Computed values

- orthorhombic H3Pr in Imm2, orthorhombic: r2SCAN crystal density 5.68 g cm⁻³, formation energy ΔEcp relative to the most competing phases 32 meV atom⁻¹ [expt.: H3Pr (amorphous): density 5.5 g/cm³]
- MAX-phase AlCCr2: r2SCAN crystal density 5.27 g cm⁻³, formation energy ΔEcp relative to the most competing phases -7 meV atom⁻¹, crystal binding energy relative to isolated atoms 4.68 eV per atom, Fermi-level density of states 0.43 per eV per atom [expt.: density 5.17 g/cm³ (polycrystal, dense hot-pressed sample)]
- amorphous Sb29Ge26Te40Se5: r2SCAN+rVV10 (remark: a learned potential made the glass) mass per unit volume 5.692 g cm⁻³, E-modulus 28.506 GPa, mean coordination 2.870, avg. bond length 2.758 angstrom, energy of formation ΔEf 0.042 eV per atom
- a-AlYSiTaOx (Al:Y:Si:Ta = 43:27:16:14): a learned potential density (d) 4.368 g cm⁻³, number density (ρN) 76.949 atoms/nm³, average cation coordination number 5.140
- FeAs2 in Pnnm: r2SCAN crystal density 7.59 g cm⁻³, formation energy ΔEcp relative to the most competing phases -43 meV atom⁻¹, crystal binding energy relative to isolated atoms 3.60 eV per atom [expt.: density 7.4 g/cm³ (loellingite)]
- tetragonal Mg4Sc3Y in P4/mmm, tetragonal: r2SCAN crystal density 2.73 g cm⁻³
- cubic In in Im-3m, cubic: r2SCAN (remark: elastically unstable) crystal density 7.16 g cm⁻³ [expt.: In (face-centred tetragonal, I4/mmm): density 7.3 g/cm³ (293 K)]
- orthorhombic Ni5Sr in Cmcm, orthorhombic: r2SCAN crystal density 6.99 g cm⁻³, formation energy ΔEcp relative to the most competing phases 53 meV atom⁻¹, crystal binding energy relative to isolated atoms 4.14 eV per atom, Fermi-level density of states 1.07 per eV per atom